Computed values

DFT (r2SCAN) run on lithium indium pyrophosphate (LiInP2O7) (No. 4) finished: one-dimensional r.m.s. amplitude of vibration of lithium atoms at 298 K = 0.126 Å, one-dimensional r.m.s. amplitude of vibration of indium atoms at 298 K = 0.077 Å, one-dimensional r.m.s. amplitude of vibration of phosphorus atoms at 298 K = 0.076 Å, one-dimensional r.m.s. amplitude of vibration of oxygen atoms at 298 K = 0.103 Å
DFT (r2SCAN) run on Zr2InN (P63/mmc) finished: one-dimensional r.m.s. amplitude of vibration of zirconium atoms at 298 K = 0.058 Å, one-dimensional r.m.s. amplitude of vibration of indium atoms at 298 K = 0.087 Å, one-dimensional r.m.s. amplitude of vibration of nitrogen atoms at 298 K = 0.067 Å
DFT (r2SCAN) run on Pb2YSbO6 (No. 15) finished: one-dimensional r.m.s. amplitude of vibration of lead atoms at 298 K = 0.100 Å, one-dimensional r.m.s. amplitude of vibration of yttrium atoms at 298 K = 0.070 Å, one-dimensional r.m.s. amplitude of vibration of antimony atoms at 298 K = 0.058 Å, one-dimensional r.m.s. amplitude of vibration of oxygen atoms at 298 K = 0.101 Å
r2SCAN+rVV10 run on Sr4SbNTe (No. 63) finished: one-dimensional r.m.s. amplitude of vibration of strontium atoms at 298 K = 0.110 Å, one-dimensional r.m.s. amplitude of vibration of antimony atoms at 298 K = 0.100 Å, one-dimensional r.m.s. amplitude of vibration of nitrogen atoms at 298 K = 0.100 Å, one-dimensional r.m.s. amplitude of vibration of tellurium atoms at 298 K = 0.105 Å
DFT (r2SCAN) run on ordered Cd0.5Zn0.5O (No. 33) finished: one-dimensional r.m.s. amplitude of vibration of cadmium atoms at 298 K = 0.108 Å, one-dimensional r.m.s. amplitude of vibration of zinc atoms at 298 K = 0.096 Å, one-dimensional r.m.s. amplitude of vibration of oxygen atoms at 298 K = 0.101 Å
DFT (r2SCAN) run on Y3TaO7 (No. 2) finished: one-dimensional r.m.s. amplitude of vibration of yttrium atoms at 298 K = 0.068 Å, one-dimensional r.m.s. amplitude of vibration of tantalum atoms at 298 K = 0.058 Å, one-dimensional r.m.s. amplitude of vibration of oxygen atoms at 298 K = 0.085 Å
DFT (r2SCAN) run on ordered Mg0.5Cd0.5S (No. 122) finished: one-dimensional r.m.s. amplitude of vibration of magnesium atoms at 298 K = 0.114 Å, one-dimensional r.m.s. amplitude of vibration of cadmium atoms at 298 K = 0.124 Å, one-dimensional r.m.s. amplitude of vibration of sulfur atoms at 298 K = 0.109 Å
DFT (r2SCAN) run on Ba2CaUO6 (No. 14) finished: one-dimensional r.m.s. amplitude of vibration of barium atoms at 298 K = 0.095 Å, one-dimensional r.m.s. amplitude of vibration of calcium atoms at 298 K = 0.075 Å, one-dimensional r.m.s. amplitude of vibration of uranium atoms at 298 K = 0.061 Å, one-dimensional r.m.s. amplitude of vibration of oxygen atoms at 298 K = 0.114 Å
r2SCAN+rVV10 run on ZnSnSbAs (No. 24) finished: one-dimensional r.m.s. amplitude of vibration of zinc atoms at 298 K = 0.121 Å, one-dimensional r.m.s. amplitude of vibration of tin atoms at 298 K = 0.106 Å, one-dimensional r.m.s. amplitude of vibration of antimony atoms at 298 K = 0.106 Å, one-dimensional r.m.s. amplitude of vibration of arsenic atoms at 298 K = 0.104 Å
DFT (r2SCAN) run on CuFe2InSe4 (No. 121) finished: one-dimensional r.m.s. amplitude of vibration of copper atoms at 298 K = 0.133 Å, one-dimensional r.m.s. amplitude of vibration of iron atoms at 298 K = 0.118 Å, one-dimensional r.m.s. amplitude of vibration of indium atoms at 298 K = 0.115 Å, one-dimensional r.m.s. amplitude of vibration of selenium atoms at 298 K = 0.108 Å
r2SCAN+rVV10 run on Ba2InSbO (No. 11) finished: one-dimensional r.m.s. amplitude of vibration of barium atoms at 298 K = 0.113 Å, one-dimensional r.m.s. amplitude of vibration of indium atoms at 298 K = 0.112 Å, one-dimensional r.m.s. amplitude of vibration of antimony atoms at 298 K = 0.111 Å, one-dimensional r.m.s. amplitude of vibration of oxygen atoms at 298 K = 0.116 Å
DFT (r2SCAN) run on BaRh(PO4)2 (No. 12) finished: one-dimensional r.m.s. amplitude of vibration of barium atoms at 298 K = 0.105 Å, one-dimensional r.m.s. amplitude of vibration of rhodium atoms at 298 K = 0.064 Å, one-dimensional r.m.s. amplitude of vibration of phosphorus atoms at 298 K = 0.070 Å, one-dimensional r.m.s. amplitude of vibration of oxygen atoms at 298 K = 0.098 Å